Calculated properties

r2SCAN+rVV10 gives K2Pu3S6 (C2/m) an E_f of -1.92 eV atom⁻¹.